Computed values

Formula; Symmetry; Theory; Remark; Formation enthalpy [eV atom⁻¹]; measured
CaNi2In2; No. 12; PET-OMat-S (machine-learned potential); -; -0.27; -
In2MnHgF6; Fm-3m; rev-vdW-DF2; doubtful: it includes the strain energy of another functional's geometry; -1.88; -
SrAg2SiSTe3; No. 8; DFT-HSE06; -; -0.68; -
L12 VIr3; -; DFT-PBEsol; -; -0.49; -
1T-NbS2; P-3m1; r²SCAN+rVV10; -; -1.19; NbS2 (phase not stated): formation enthalpy = -356 kJ/mol (298.15 K)
BiRu2O7; I212121; DFT-r2SCAN; -; -0.98; -
C18H4F4N4Se4; No. 2; MS1; doubtful: it includes the strain energy of another functional's geometry; -0.05; -
PtNi2Ge3; No. 123; DFT-PBEsol; -; -0.12; -
Ta2IrCo3; R-3m; DFT (LDA); doubtful: it includes the strain energy of another functional's geometry; -0.29; -
SrPdH6; No. 166; PBEsol+SOC; -; -0.33; -
CrTi2V3(PO4)6; No. 1; r²SCAN+U; -; -2.61; -
Be2MnCl6; No. 15; r²SCAN+U; -; -1.60; -
orthorhombic lanthanum scandate; -; DFT-PBE; -; -3.51; -
Ga2SbP; No. 122; HSE06+D3; -; -0.31; -
NaAgZnSnS4; I-4; DFT-HSE06; -; -0.68; -
Pt2CuZn; No. 123; MACE-MPA-0 (machine-learned potential); -; -0.38; -